Calculated properties

| Compound | Symmetry | Functional | Result |
|---|---|---|---|
| Ga₄N | Pm3̄m, #221 | vdW-DF-C09 | cell volume V (5 atoms) 82.66 Å³; volume per atom 16.53 Å³ |
| rocksalt HfC | Fm3̄m, #225 | r2SCAN meta-GGA | cell volume V (8 atoms) 99.52 Å³; volume per atom 12.44 Å³ |
| FeCo₂Ni₂ | I4/mmm, #139 | DFT (PBE) | cell volume V 110.7 Å³; number of atoms in the cell 10; volume per atom 11.07 Å³ |
| α-Ta2C | P-3m1 | MACE-MPA-0 (machine-learned potential) | cell volume V (Z = 1) 41.45 Å³ |